Simulation summary

formula, symmetry, method, result
wurtzite ZnTe, P63mc, r²SCAN+rVV10, unit cell volume (Z = 2) 112.5 Å³
TlBiO2, "P4mm, tetragonal", rev-vdW-DF2, unit cell volume (4 atoms) 80.56 Å³
TiPtS3Se, "Pm, monoclinic", SCAN+rVV10, unit cell volume 119.8 Å³; number of formula units Z 1
Heusler Ru2FeSi, -, r²SCAN+rVV10, cell volume 201.1 Å³; number of formula units Z 4
SnZnO2, "P-6m2, hexagonal", DFT (r2SCAN), volume of the conventional unit cell 60.72 Å³; number of formula units Z 1
SnPb6Si, "Amm2, orthorhombic", DFT (r2SCAN), conventional cell volume 477.6 Å³; number of formula units Z 2
Nb8CoSi3, "P4/mcc, tetragonal", DFT (r2SCAN), unit cell volume 386.4 Å³; number of formula units Z 2
In3GaSb4, Pmm2, r²SCAN+rVV10, unit-cell volume 264.9 Å³; number of atoms in the cell 8; volume per atom 33.12 Å³